DFT results

Hf2Rh5Pt (space group Pbam) was studied in r2SCAN, where its mean Bader charge (Hf) equals 1.82 e, its mean Bader charge (Rh) equals -0.55 e and its mean Bader charge (Pt) equals -0.91 e.